compound & space group & theory & result \\
\hline
VNi14Ge & P4/mmm & r2SCAN + spin-orbit coupling & V orbital moment for magnetization along the c axis -0.013 μB; orbital contribution to the V magnetic moment with spins oriented along the a axis -0.008 μB \\
strontium vanadium cobalt arsenide (SrVCoAs2) & I-4m2 & r2SCAN + spin-orbit coupling & V orbital moment for magnetization along the c axis -0.013 μB; Co orbital moment for magnetization along the c axis 0.069 μB; orbital contribution to the V magnetic moment with spins oriented along the a axis -0.033 μB; orbital contribution to the Co magnetic moment with spins oriented along the a axis 0.096 μB \\
copper(I) chromite & C2/m & r2SCAN + spin-orbit coupling & μ_orb of Cr (spins ∥ b) -0.023 μB \\
Y2CoGa intermetallic & P4/mmm & r2SCAN + spin-orbit coupling & Co orbital moment for magnetization along the c axis 0.057 μB; orbital contribution to the Co magnetic moment with spins oriented along the a axis 0.061 μB \\
Co3PdN & Pm-3m & r2SCAN + spin-orbit coupling & orbital contribution to the Co magnetic moment with spins oriented along the a axis 0.061 μB; orbital contribution to the Pd magnetic moment with spins oriented along the a axis 0.017 μB; orbital contribution to the N magnetic moment with spins oriented along the a axis 0.003 μB \\
TiFeNi6 intermetallic & P4/mmm & r2SCAN + spin-orbit coupling & Ti orbital moment for magnetization along the c axis -0.007 μB; orbital contribution to the Ti magnetic moment with spins oriented along the a axis -0.005 μB \\
lanthanum cobalt silicide (La3Co4Si4) & I-43m & r2SCAN + spin-orbit coupling & orbital contribution to the La magnetic moment with spins oriented along the a axis -0.002 μB; orbital contribution to the Co magnetic moment with spins oriented along the a axis 0.031 μB \\
ordered Zr0.5Ti1.5Sb & Pmc21 & r2SCAN + spin-orbit coupling & orbital contribution to the Zr magnetic moment with spins oriented along the a axis -0.001 μB; μ_orb of Zr (spins ∥ b) -0.003 μB \\
sodium silver tin fluoride (NaAg2SnF8) & P2/m & r2SCAN + spin-orbit coupling & μ_orb of Ag (spins ∥ b) 0.034 μB; orbital contribution to the Ag magnetic moment with spins oriented along [0.41 0 1] 0.042 μB \\
ZrCoRhSn intermetallic & F-43m & r2SCAN + spin-orbit coupling & orbital contribution to the Zr magnetic moment with spins oriented along the a axis -0.003 μB; orbital contribution to the Co magnetic moment with spins oriented along the a axis 0.053 μB; orbital contribution to the Rh magnetic moment with spins oriented along the a axis 0.019 μB \\
Ni4Rh5 intermetallic & I4/mmm & r2SCAN + spin-orbit coupling & Ni orbital moment for magnetization along the c axis 0.058 μB; orbital contribution to the Ni magnetic moment with spins oriented along the a axis 0.051 μB \\
FeZr2S4 & Cm & r2SCAN + spin-orbit coupling & orbital contribution to the Fe magnetic moment with spins oriented along [0.45 −0.02 1] 0.047 μB; orbital contribution to the Fe magnetic moment with spins oriented along [−0.51 0.15 1] 0.048 μB \\
V6CoGe & Pm-3 & r2SCAN + spin-orbit coupling & V orbital moment for magnetization along the c axis -0.004 μB; Co orbital moment for magnetization along the c axis 0.039 μB; orbital contribution to the V magnetic moment with spins oriented along the a axis -0.002 μB \\
L21 HfMnRh2 & - & r2SCAN + spin-orbit coupling & orbital contribution to the Mn magnetic moment with spins oriented along the a axis 0.007 μB; orbital contribution to the Rh magnetic moment with spins oriented along the a axis 0.021 μB \\
Co2Ni3Cu intermetallic & P4/mmm & r2SCAN + spin-orbit coupling & Co orbital moment for magnetization along the c axis 0.076 μB; orbital contribution to the Co magnetic moment with spins oriented along the a axis 0.071 μB \\
NiRh2Pd2 & P-3m1 & r2SCAN + spin-orbit coupling & Ni orbital moment for magnetization along the c axis 0.067 μB; Pd orbital moment for magnetization along the c axis 0.028 μB; orbital contribution to the Ni magnetic moment with spins oriented along the a axis 0.060 μB \\
VFePt3 & C2/c & r2SCAN + spin-orbit coupling & μ_orb of V (spins ∥ b) 0.043 μB \\
Ti3CrCo2 intermetallic & Cmmm & r2SCAN + spin-orbit coupling & Co orbital moment for magnetization along the c axis 0.042 μB; μ_orb of Co (spins ∥ b) 0.041 μB \\
HfCrIn5 intermetallic & P4/mmm & r2SCAN + spin-orbit coupling & Cr orbital moment for magnetization along the c axis -0.033 μB \\
Ta2MnRh intermetallic & P4/mmm & r2SCAN + spin-orbit coupling & Ta orbital moment for magnetization along the c axis -0.006 μB; Rh orbital moment for magnetization along the c axis -0.001 μB; orbital contribution to the Mn magnetic moment with spins oriented along the a axis -0.004 μB \\
cesium barium chromium hydride (CsBa2Cr2H11) & I4/mmm & r2SCAN + spin-orbit coupling & Cr orbital moment for magnetization along the c axis -0.023 μB \\
thallium lead vanadium chloride (TlPbVCl6) & P312 & r2SCAN + spin-orbit coupling & V orbital moment for magnetization along the c axis -0.028 μB; V orbital moment for magnetization along [1 −1 0] -0.040 μB \\
CoZn3 intermetallic & I4/mmm & r2SCAN + spin-orbit coupling & Co orbital moment for magnetization along the c axis 0.075 μB; Co orbital moment for magnetization along [110] 0.072 μB \\
ScNiRhAu intermetallic & Pmmm & r2SCAN + spin-orbit coupling & μ_orb of Ni (spins ∥ b) 0.032 μB; μ_orb of Au (spins ∥ b) 0.019 μB; Au orbital moment for magnetization along the c axis 0.019 μB \\